Zr3Nb2Se10 (C2/m) / r2SCAN+D3(BJ) / volume of the unit cell (Z = 2): 718.1 Å³
PbAlBHfSe6 (No. 146) / MACE-MPA-0+D3(BJ) (machine-learned potential) / volume of the conventional unit cell (hexagonal axes, Z = 3): 732.5 Å³